Calculated properties

MnFeRu2Al2 in P4/mmm was studied in DFT-r2SCAN, where its magnetic moment equals 0.00 μB per formula unit.